First-principles data

Crystal; Symmetry; Theory; Remark; Net moment per formula unit [μB]
TiAlO3; R3c; DFT (LDA); another spin order may be lower; 1.00
Zr2PCl2; P-3m1; optB86b-vdW; -; 0.00